When calcium yttrium zirconium arsenide (Ca₃YZr₂As₆) [C2/m] is calculated with r2SCAN, the single-crystal elastic constant C46 is 19.5 GPa.
When magnesium ruthenium arsenide (MgRuAs) [Pnma] is calculated with r2SCAN, the single-crystal elastic constant C11 is 221 GPa, the single-crystal elastic constant C12 is 67.0 GPa, the single-crystal elastic constant C13 is 83.9 GPa, the single-crystal elastic constant C22 is 229 GPa, the single-crystal elastic constant C23 is 131 GPa and the single-crystal elastic constant C33 is 235 GPa.
We ran r2SCAN on zinc indium gallium sulfide (ZnInGaS₄) [I4̄] and found that its single-crystal elastic constant C16 is -0.9 GPa.
When BaLaZn2Ge2 [P-3m1] is calculated with r2SCAN, the single-crystal elastic constant C11 is 133 GPa, the single-crystal elastic constant C12 is 29.6 GPa, the single-crystal elastic constant C13 is 28.7 GPa, the single-crystal elastic constant C33 is 97.7 GPa, the single-crystal elastic constant C44 is 36.8 GPa and the single-crystal elastic constant C14 is 2.0 GPa.
We ran r2SCAN+rVV10 on CuC₁₀N₂H₆I₄Br₂ [P1̄] and found that its single-crystal elastic constant C24 is 2.9 GPa, its single-crystal elastic constant C25 is -0.2 GPa, its single-crystal elastic constant C26 is -0.7 GPa, its single-crystal elastic constant C34 is 2.7 GPa, its single-crystal elastic constant C35 is -5.5 GPa and its single-crystal elastic constant C36 is -3.6 GPa.
When C₁₁H₉CuN₂O₆P [P1̄] is calculated with r2SCAN+rVV10, the single-crystal elastic constant C24 is 6.3 GPa, the single-crystal elastic constant C25 is -1.5 GPa, the single-crystal elastic constant C26 is -10.0 GPa, the single-crystal elastic constant C34 is 18.3 GPa, the single-crystal elastic constant C35 is -0.4 GPa and the single-crystal elastic constant C36 is -3.6 GPa.
We ran r2SCAN+U+rVV10 on Co(NH3)2Cl2 [C2/m] and found that its single-crystal elastic constant C46 is 3.2 GPa.
We ran r2SCAN+rVV10 on C₂₀H₂₄N₂O₁₄Rb₂ [P1̄] and found that its single-crystal elastic constant C11 is 38.9 GPa, its single-crystal elastic constant C12 is 13.2 GPa, its single-crystal elastic constant C13 is 18.9 GPa, its single-crystal elastic constant C22 is 22.6 GPa, its single-crystal elastic constant C23 is 14.8 GPa and its single-crystal elastic constant C33 is 42.0 GPa.
When La3NiSiS7 [P1] is calculated with r2SCAN, the single-crystal elastic constant C44 is 34.8 GPa, the single-crystal elastic constant C55 is 31.4 GPa, the single-crystal elastic constant C66 is 33.8 GPa, the single-crystal elastic constant C14 is -0.4 GPa, the single-crystal elastic constant C15 is -0.4 GPa and the single-crystal elastic constant C16 is -0.3 GPa.
We ran r2SCAN+U on CrW₃(PO₄)₆ [P1] and found that its single-crystal elastic constant C45 is 2.6 GPa, its single-crystal elastic constant C46 is -3.2 GPa and its single-crystal elastic constant C56 is -5.7 GPa.
When calcium arsenide (CaAs₂) [Pnma] is calculated with r2SCAN, the single-crystal elastic constant C11 is 74.1 GPa, the single-crystal elastic constant C12 is 32.9 GPa, the single-crystal elastic constant C13 is 20.8 GPa, the single-crystal elastic constant C22 is 107 GPa, the single-crystal elastic constant C23 is 33.7 GPa and the single-crystal elastic constant C33 is 98.0 GPa.
When mercury bismuth antimonide (Hg₃Bi₄Sb₂) [P1̄] is calculated with r2SCAN+rVV10, the single-crystal elastic constant C45 is 0.3 GPa, the single-crystal elastic constant C46 is -0.2 GPa and the single-crystal elastic constant C56 is 0.1 GPa.
When BaCr(BO₃)₂ [P1̄] is calculated with r2SCAN+U, the single-crystal elastic constant C11 is 260 GPa, the single-crystal elastic constant C12 is 91.2 GPa, the single-crystal elastic constant C13 is 85.9 GPa, the single-crystal elastic constant C22 is 261 GPa, the single-crystal elastic constant C23 is 72.1 GPa and the single-crystal elastic constant C33 is 86.8 GPa.
When scandium vanadium oxide (ScV₂O₆) [Cm] is calculated with r2SCAN+U and HSE06, the single-crystal elastic constant C11 is 71.2 GPa, the single-crystal elastic constant C12 is 9.5 GPa, the single-crystal elastic constant C13 is 35.2 GPa, the single-crystal elastic constant C22 is 160 GPa, the single-crystal elastic constant C23 is 71.5 GPa and the single-crystal elastic constant C33 is 112 GPa.
We ran r2SCAN on Mg5Hf [P4/mmm] and found that its single-crystal elastic constant C11 is 102 GPa, its single-crystal elastic constant C12 is 11.2 GPa, its single-crystal elastic constant C13 is 39.8 GPa, its single-crystal elastic constant C33 is 60.2 GPa, its single-crystal elastic constant C44 is 59.1 GPa and its single-crystal elastic constant C66 is 20.0 GPa.
We ran r2SCAN on β-lithium orthotantalate [C2/c] and found that its single-crystal elastic constant C44 is 94.6 GPa, its single-crystal elastic constant C55 is 96.2 GPa, its single-crystal elastic constant C66 is 88.3 GPa, its single-crystal elastic constant C15 is -10.6 GPa, its single-crystal elastic constant C25 is -2.5 GPa and its single-crystal elastic constant C35 is -15.9 GPa.
When Ta3Nb2Mo2 [R-3m] is calculated with r2SCAN, the single-crystal elastic constant C11 is 273 GPa, the single-crystal elastic constant C12 is 182 GPa, the single-crystal elastic constant C13 is 165 GPa, the single-crystal elastic constant C33 is 326 GPa, the single-crystal elastic constant C44 is 68.7 GPa and the single-crystal elastic constant C14 is -21.4 GPa.
When CaMg₂In intermetallic [Pmmn] is calculated with r2SCAN, the single-crystal elastic constant C44 is 20.7 GPa, the single-crystal elastic constant C55 is 32.3 GPa and the single-crystal elastic constant C66 is 28.9 GPa.
When NbIr₅ intermetallic [Cmmm] is calculated with r2SCAN, the single-crystal elastic constant C44 is 251 GPa, the single-crystal elastic constant C55 is 260 GPa and the single-crystal elastic constant C66 is 239 GPa.
We ran r2SCAN on titanium boride (Ti₃B₂) [P4/mbm] and found that its single-crystal elastic constant C11 is 372 GPa, its single-crystal elastic constant C12 is 87.3 GPa, its single-crystal elastic constant C13 is 100 GPa, its single-crystal elastic constant C33 is 291 GPa, its single-crystal elastic constant C44 is 150 GPa and its single-crystal elastic constant C66 is 142 GPa.
We ran r2SCAN+U on Sr6Fe5O15 [P1] and found that its single-crystal elastic constant C11 is 152 GPa, its single-crystal elastic constant C12 is 75.2 GPa, its single-crystal elastic constant C13 is 78.2 GPa, its single-crystal elastic constant C22 is 149 GPa, its single-crystal elastic constant C23 is 67.8 GPa and its single-crystal elastic constant C33 is 151 GPa.
When CsCrP₂S₇ [C2] is calculated with r2SCAN, the single-crystal elastic constant C11 is 75.0 GPa, the single-crystal elastic constant C12 is 13.7 GPa, the single-crystal elastic constant C13 is 7.2 GPa, the single-crystal elastic constant C22 is 47.3 GPa, the single-crystal elastic constant C23 is 4.0 GPa and the single-crystal elastic constant C33 is 16.4 GPa.
When NbW2Mo [Immm] is calculated with r2SCAN, the single-crystal elastic constant C44 is 153 GPa, the single-crystal elastic constant C55 is 99.0 GPa and the single-crystal elastic constant C66 is 109 GPa.
When tin niobium oxide (SnNbO₄) [Cm] is calculated with r2SCAN, the single-crystal elastic constant C46 is -4.3 GPa.